Crystal & Space group & Theory & Remark & Result \\
\hline
NaCd2InS4 & I-42m, #121 & r2SCAN+D4 & - & cell volume V 410.9 Å³; number of formula units Z 2 \\
Cu16FeGa15Se24S8 & P1, #1 & DFT-r2SCAN & - & cell volume V 1340 Å³; number of atoms in the cell 64; volume per atom 20.93 Å³ \\
Na2MnTeO6 & P2_1/c, #14 & DFT-r2SCAN & - & cell volume V 207.0 Å³; number of atoms in the cell 20 \\
Er2Pt & Pnma, #62 & DFT-r2SCAN & - & cell volume V 287.2 Å³; number of formula units Z 4; volume per atom 23.93 Å³ \\
InGe2Te3 & Immm, #71 & r2SCAN+rVV10 & - & cell volume V 327.8 Å³; number of atoms in the cell 12 \\
MnCo2Pt3Ni2 & P4mm, #99 & RPBE & doubtful & cell volume V (8 atoms) 108.3 Å³; volume per atom 13.54 Å³ \\
HfWO4 & P4/nmm, #129 & DFT-PBEsol & - & cell volume V 121.9 Å³; number of atoms in the cell 12; volume per atom 10.16 Å³ \\
Ti3Te & Pm-3m & DFT-PBEsol & - & cell volume V (4 atoms) 68.13 Å³ \\
TiSTe & P6_3mc, #186 & r2SCAN+rVV10 & - & cell volume V 141.4 Å³; number of formula units Z 2 \\
Ta2WGe6 & C222, #21 & DFT-r2SCAN & - & cell volume V (Z = 2) 282.9 Å³; volume per atom 15.72 Å³ \\
Li2AgAu5 & C222, #21 & MACE-MPA-0 (machine-learned potential) & - & cell volume V (Z = 2) 273.7 Å³; volume per atom 17.10 Å³ \\
Hf3SnC4 & Pm, #6 & DFT-PBEsol & - & cell volume V 108.1 Å³; number of atoms in the cell 8 \\
Ba2Rh & Fm-3m, #225 & PET-OMat-S (machine-learned potential) & - & cell volume V 447.1 Å³; number of formula units Z 4 \\
ZrOSe & P4/nmm, #129 & DFT-r2SCAN & - & cell volume V 90.16 Å³; number of atoms in the cell 6 \\
Pd7Be & R3, #146 & DFT-r2SCAN & - & cell volume V (hexagonal axes, Z = 6) 687.8 Å³; volume per atom 14.33 Å³ \\
TiSeTe & P6_3mc, #186 & DFT (LDA) & - & cell volume V (6 atoms) 142.2 Å³; volume per atom 23.70 Å³ \\